{"compound": "Cs2NaAlBrF5", "space_group": "I4mm", "method": "DFT-r2SCAN", "remark": "doubtful: the cell and its end members may not have kept one structure", "excess enthalpy over a mechanical mixture of Fm-3m Cs2NaAlF6 and Fm-3m Cs2NaAlBr6 [meV per atom]": 81.09}